First-principles data

* Bi3InTe6 (R3m): r2SCAN+rVV10 density 7.19 g/cm³, energy above competing phases 6 meV/atom, cohesive energy 2.83 eV/atom